[r2SCAN] CrCu4S4 (space group I-42m): DOS at the Fermi level = 0.24 per eV per atom
[HSE06] MoW2Se6 (space group P-6m2): calculated E_g^dir = 1.68 eV, calculated E_g (with SOC) = 1.34 eV, calculated direct band gap with SOC = 1.34 eV